We ran PBEsol on antifluorite magnesium methanide (under biaxial strain of +2.25% in the (110) plane) (remark: doubtful) and found that its average electronic part of the relative permittivity is 9.197 and its static refractive index n(0) averaged over directions is 3.033.
When Al3BP3As (Pmm2) is calculated with r²SCAN (remark: doubtful), the average electronic part of the relative permittivity is 8.535 and the static refractive index n(0) averaged over directions is 2.921.
We ran r²SCAN on baddeleyite-type NbNO (P21/c) and found that its average electronic part of the relative permittivity is 9.394 and its static refractive index n(0) averaged over directions is 3.065.
We ran r2SCAN+D3(BJ) on SrAgO2 (C2/m) (+2.4% uniaxial strain along [001], other dimensions held) (remark: doubtful) and found that its average electronic part of the relative permittivity is 9.223 and its static refractive index n(0) averaged over directions is 3.037.
We ran PBEsol on GaAl2PAs2 (I-4m2) and found that its average electronic part of the relative permittivity is 10.26, its orientation-averaged phonon thermal conductivity at 300 K is 28.36 W/m·K, its 300 K lattice thermal conductivity (LTC) transverse to the c axis is 31.55 W/m·K, its average κ_L at 300 K (isotopically pure) is 28.75 W/m·K and its static refractive index n(0) averaged over directions is 3.203.
We ran r²SCAN on calcium dibromide (CaBr2) (Fm-3m) and found that its average electronic part of the relative permittivity is 3.342, its static refractive index n(0) averaged over directions is 1.828 and its optical anisotropy Δn (n_e − n_o) is 0.000.
We ran PBEsol on MgHgS2 (Pmc2_1) (remark: doubtful) and found that its average electronic part of the relative permittivity is 6.200 and its static refractive index n(0) averaged over directions is 2.490.
We ran PBEsol on Mg3Hf2TiIr3Ga3 (Imm2) (under biaxial strain of +1.2% in the (001) plane) (remark: doubtful) and found that its average electronic part of the relative permittivity is 20.13 and its static refractive index n(0) averaged over directions is 4.487.
We ran PBEsol on Cu4Zn2Si2Se7S (Pm) (remark: doubtful) and found that its average electronic part of the relative permittivity is 9.360 and its static refractive index n(0) averaged over directions is 3.059.
We ran PBEsol on MgZnCdHgSe4 (I-4) (remark: doubtful) and found that its average electronic part of the relative permittivity is 7.905 and its static refractive index n(0) averaged over directions is 2.812.
When Sr3Sc2O5Se (P4/mmm) is calculated with LDA, the average electronic part of the relative permittivity is 4.894, the static refractive index n(0) averaged over directions is 2.212 and the optical anisotropy Δn (n_e − n_o) is -0.015.
We ran PBEsol on MgCdZn2O4 (Amm2) (remark: doubtful) and found that its average electronic part of the relative permittivity is 4.857 and its static refractive index n(0) averaged over directions is 2.204.